First-principles data

CsBaBi in Pnma, No. 62 by HSE06 with spin-orbit coupling => excess of the least direct gap over the band gap by HSE06 with spin-orbit coupling 0.00 eV, narrowing of HSE06's band gap by spin-orbit coupling 0.30 eV
FeSi-type RuSi in P213 by HSE06 with spin-orbit coupling => excess of the least direct gap over the band gap by HSE06 with spin-orbit coupling 0.09 eV, narrowing of HSE06's band gap by spin-orbit coupling 0.10 eV